Simulation summary

Crystal  Space group  measured  Theory  Result
BaAuSi₃  I4mm, no. 107  -  r²SCAN  shear elastic modulus 54.1 GPa; elastic modulus 133 GPa; Poisson ratio (ν) 0.23; density ρ 6.74 g/cc; incompressibility K 80.3 GPa; universal elastic anisotropy (A_U) 0.14
Ti2NbCdC2  P63/mmc  -  r²SCAN  shear elastic modulus 89.1 GPa; elastic modulus 224 GPa
Nb₃Sb₂S₆  P6₃/mcm, no. 193  -  r²SCAN  shear elastic modulus 28.7 GPa; elastic modulus 76.0 GPa; Poisson ratio (ν) 0.32; density ρ 4.85 g/cc; incompressibility K 72.1 GPa; universal elastic anisotropy (A_U) 4.7
Sr₂Rh₄ZnGe₃  P4̄m2, no. 115  -  r²SCAN  shear elastic modulus 44.9 GPa; elastic modulus 119 GPa; Poisson ratio (ν) 0.33; density ρ 7.77 g/cc; incompressibility K 117 GPa; universal elastic anisotropy (A_U) 0.18
La₃NiZn  C2/m, no. 12  -  r²SCAN  shear elastic modulus 11.1 GPa; elastic modulus 30.8 GPa; Poisson ratio (ν) 0.39; density ρ 6.90 g/cc; incompressibility K 44.9 GPa; universal elastic anisotropy (A_U) 2.2
BiCu₃Mn₄O₁₂  Im3̄, no. 204  -  r²SCAN  shear elastic modulus 109 GPa; elastic modulus 283 GPa
TiBe2  Fd-3m  density 3.21 g/cm³ (powder, pycnometry)  r²SCAN  shear elastic modulus 119 GPa; elastic modulus 273 GPa; Poisson ratio (ν) 0.14; density ρ 3.29 g/cc; incompressibility K 128 GPa; universal elastic anisotropy (A_U) 0.04
Y₈Ge₃SbTe₄  R3̄m, no. 166  -  r²SCAN+rVV10  shear elastic modulus 44.0 GPa; elastic modulus 108 GPa; Poisson ratio (ν) 0.23; density ρ 5.80 g/cc; incompressibility K 66.5 GPa; universal elastic anisotropy (A_U) 0.66
Ag₃CuIn₄Te₈  P4̄, no. 81  -  r²SCAN+rVV10  shear elastic modulus 15.2 GPa; elastic modulus 41.1 GPa; Poisson ratio (ν) 0.35; density ρ 5.96 g/cc; incompressibility K 46.4 GPa; universal elastic anisotropy (A_U) 0.89
V₃Mo₃Al₂  R32, no. 155  -  r²SCAN  shear elastic modulus 94.1 GPa; elastic modulus 244 GPa; Poisson ratio (ν) 0.30; density ρ 7.15 g/cc; incompressibility K 202 GPa; universal elastic anisotropy (A_U) 0.20
CaPtTeO₆  P312, no. 149  -  r²SCAN  shear elastic modulus 55.9 GPa; elastic modulus 144 GPa; Poisson ratio (ν) 0.29; density ρ 6.47 g/cc; incompressibility K 102 GPa; universal elastic anisotropy (A_U) 0.68
Y₅TiP₆  C2/m, no. 12  -  r²SCAN  shear elastic modulus 67.5 GPa; elastic modulus 164 GPa; Poisson ratio (ν) 0.22; density ρ 4.37 g/cc; incompressibility K 95.9 GPa; universal elastic anisotropy (A_U) 0.41
BaBSe₃  P2₁/c, no. 14  -  r²SCAN+rVV10  shear elastic modulus 12.3 GPa; elastic modulus 32.2 GPa; Poisson ratio (ν) 0.32; density ρ 4.73 g/cc; incompressibility K 28.3 GPa; universal elastic anisotropy (A_U) 2.3
HfNbMn  Imma, no. 74  -  r²SCAN  shear elastic modulus 62.8 GPa; elastic modulus 161 GPa; Poisson ratio (ν) 0.28; density ρ 10.2 g/cc; incompressibility K 121 GPa; universal elastic anisotropy (A_U) 0.13
Ho4FeGa12  Im-3m  -  r²SCAN  shear elastic modulus 56.1 GPa; elastic modulus 138 GPa; Poisson ratio (ν) 0.23; density ρ 8.39 g/cc; incompressibility K 85.4 GPa; universal elastic anisotropy (A_U) 0.00
Be18Al3CrO24  P-31m  -  r²SCAN+U  shear elastic modulus 155 GPa; elastic modulus 375 GPa